First-principles data

According to r2SCAN, NaNiPuSe₃ (Cmcm, orthorhombic) has a volume of the conventional unit cell (Z = 4) of 583.9 Å³.